formula, symmetry, functional, result
Sc₃Te, Pnma, r²SCAN, volume of the conventional unit cell (Z = 4) 388.0 Å³; volume per atom 24.25 Å³
Lu₅In₃, P6₃/mcm, r²SCAN, volume of the conventional unit cell (Z = 2) 429.4 Å³
Zr3Ru2NiGa3, P-62m, r²SCAN, volume of the conventional unit cell (9 atoms) 147.7 Å³
CaCl₂, Fm3̄m, PET-OMAD-S (machine-learned potential), volume of the conventional unit cell 290.4 Å³; number of atoms in the cell 12